{"formula": "TaNb₂Sn", "sg": "P4₂/mmc", "xc": "PBEsol + SOC", "highest phonon energy [meV]": 28}
{"formula": "PbTi₂O₆", "sg": "C2/m", "case": "native Ti interstitial (Tiᵢ)", "xc": "DD-RSH-CAM", "remark": "further charges may be stable", "transition level above valence band (+1/0) [eV]": 2.83, "transition level below conduction band (+1/0) [eV]": 0.00}
{"formula": "Si4C3Ge", "sg": "Pmm2", "case": "+2% biaxial strain in the (001) plane, other dimensions held", "xc": "DFT-HSE06", "lowest optical phonon at the zone centre (negative if imaginary) [cm⁻¹]": 139.9}
{"formula": "Ra₃Mg₂Sb₄", "sg": "C2/m", "xc": "r2SCAN+rVV10", "colour CIELAB (L*)": 67, "colour CIELAB (a*)": -1, "colour CIELAB (b*)": -5, "colour CIELAB (C*)": 5}